DFT results

According to r2SCAN+rVV10, tetragonal Hg2(CN)Cl [P4mm, No. 99] has a volume of 27.2 Å³/atom.

According to r2SCAN, for the best-conducting or the mean polarisation, orthorhombic Sr4NiAu [Pmc2_1, No. 26] has an energy of the lowest plasmon for the best-conducting or the mean polarisation of 4.53 eV.

At the r2SCAN meta-GGA level, LiCoRhSb [P4/nmm] shows a net magnetic moment of 0.16 μB/atom.

According to PET-OMat-S+D3(BJ) (machine-learned potential), a two-dimensional crystal of monoclinic Mo3S4SeTe [Cm, No. 8] (1-layer) has a cleavage energy of 0.52 J/m2.

At the PET-OMAD-S (machine-learned potential) level, trigonal MgCd2Te3 [P3m1, No. 156] shows a formation energy of -0.53 eV/atom.

At the DFT (PBEsol) level, Ni2GeSi [Pmm2] (remark: without LO-TO splitting) shows a highest zone-center phonon frequency of 367 cm-1.

According to r2SCAN meta-GGA, a neutral carbon vacancy defect in orthorhombic Ti2CN [Pmmn, No. 59] (32-atom cell, chemical potentials of the pure elements) has a formation energy of 1.31 eV.

According to r2SCAN meta-GGA, hexagonal Os4Pt [P6_3/mmc, No. 194] has a density of 22.25 g/cm³, an energy above competing phases of 61 meV/atom, a cohesive energy of 7.57 eV/atom and a states at Fermi level of 0.72 per eV per atom.

According to r2SCAN meta-GGA, Cu2PdF6 [P21] has a net magnetic moment of 0.00 μB/atom.

According to DFT (PBEsol), the (001) surface of Co5Ni [P2/m] (6.0 Å film) has a computed band gap of 0.00 eV.

At the a learned potential, which relaxed it where DFT didn't level, rhombohedral Ti7S12 [R-3, No. 148] shows a volume, as a learned potential alone relaxes it of 18.25 Å³ per atom, a formation energy, as a learned potential alone relaxes it of -1.431 eV per atom and an energy above rivals, as a learned potential alone relaxes it of 58 meV per atom.

At the r2SCAN meta-GGA level, YAg4 [I4/m] shows a spin polarisation of the current, negative for the minority spin of 0.0 %.